Computed values

We ran r²SCAN with spin–orbit coupling on lanarkite-type Pb2O(SeO4) and found that its valence spin splitting is 0.00 meV, its valence spin splitting coefficient α is 0.00 eV Å, its conduction spin splitting is 0.00 meV and its conduction spin splitting coefficient α is 0.00 eV Å.

We ran r²SCAN with spin–orbit coupling on Ca3Ga2As4 (calcium gallium arsenide) [C2/c] and found that its valence spin splitting is 0.00 meV, its valence spin splitting coefficient α is 0.00 eV Å, its conduction spin splitting is 0.00 meV and its conduction spin splitting coefficient α is 0.00 eV Å.

When strontium orthotellurate [P-1] is calculated with r²SCAN with spin–orbit coupling, the valence spin splitting is 0.00 meV, the valence spin splitting coefficient α is 0.00 eV Å, the conduction spin splitting is 0.00 meV and the conduction spin splitting coefficient α is 0.00 eV Å.

When Rb3ZrSe3 (rubidium zirconium selenide) [C2/m] is calculated with r²SCAN with spin–orbit coupling, the valence spin splitting is 0.00 meV, the valence spin splitting coefficient α is 0.00 eV Å, the conduction spin splitting is 0.00 meV and the conduction spin splitting coefficient α is 0.00 eV Å.

We ran r²SCAN with spin–orbit coupling on Cs2CuAuF8 (cesium copper gold fluoride) [Immm] and found that its valence spin splitting is 0.00 meV, its valence spin splitting coefficient α is 0.00 eV Å, its conduction spin splitting is 0.00 meV and its conduction spin splitting coefficient α is 0.00 eV Å.

We ran r²SCAN with spin–orbit coupling on Rb2ScSi4O10F [P21/m] and found that its valence spin splitting is 0.00 meV, its valence spin splitting coefficient α is 0.00 eV Å, its conduction spin splitting is 0.00 meV and its conduction spin splitting coefficient α is 0.00 eV Å.

When Cs6OS2 [P2_1/c] is calculated with r²SCAN with spin–orbit coupling, the valence spin splitting is 0.00 meV, the valence spin splitting coefficient α is 0.00 eV Å, the conduction spin splitting is 0.00 meV and the conduction spin splitting coefficient α is 0.00 eV Å.

We ran r²SCAN with spin–orbit coupling on C6H14AgClN2O4 [P2_1/m] and found that its valence spin splitting is 0.00 meV, its valence spin splitting coefficient α is 0.00 eV Å, its conduction spin splitting is 0.00 meV and its conduction spin splitting coefficient α is 0.00 eV Å.

We ran r²SCAN with spin–orbit coupling on Fr2ThF6 (francium thorium fluoride) [Immm] and found that its valence spin splitting is 0.00 meV, its valence spin splitting coefficient α is 0.00 eV Å, its conduction spin splitting is 0.00 meV and its conduction spin splitting coefficient α is 0.00 eV Å.

When Cs4Ca3Cl10 [I4/mmm] is calculated with r²SCAN with spin–orbit coupling, the valence spin splitting is 0.00 meV, the valence spin splitting coefficient α is 0.00 eV Å, the conduction spin splitting is 0.00 meV and the conduction spin splitting coefficient α is 0.00 eV Å.

We ran r²SCAN with spin–orbit coupling on La3Y5O12 [P1] and found that its valence spin splitting is 0.00 meV and its conduction spin splitting is 0.00 meV.

We ran r²SCAN with spin–orbit coupling on InSnS2Br [P2_1/m] and found that its valence spin splitting is 0.00 meV, its valence spin splitting coefficient α is 0.00 eV Å, its conduction spin splitting is 0.00 meV and its conduction spin splitting coefficient α is 0.00 eV Å.